[GGA-PBEsol] Ge2Si3 (space group R3m): cell volume V (hexagonal axes) = 640.2 Å³, number of formula units Z = 6, volume per atom = 21.34 Å³